Simulation summary

r²SCAN gives Zr2Co in I4/mcm a size of the spin polarisation at Fermi level of 15 %.
r2SCAN+rVV10 predicts that TiSBr in Pmmn (remark: the magnetic order is undecided) has a size of the spin polarisation at Fermi level of 0.0 %.
r²SCAN gives Na7BaUP in No. 129 a size of the spin polarisation at Fermi level of 23 %.
r²SCAN gives Sr5CdSn3 in No. 193 (remark: the magnetic order is undecided) a size of the spin polarisation at Fermi level of 3 % and a lead of parallel spins over the best other order of 0.0 meV per magnetic atom.
r²SCAN predicts that Li3NiH6 in R-3m has a size of the spin polarisation at Fermi level of 0.0 %.
r²SCAN predicts that Gd2MgNi2 in No. 127 has a size of the spin polarisation at Fermi level of 23 %.
r²SCAN gives GdCo3B2 in P6/mmm a size of the spin polarisation at Fermi level of 4 %.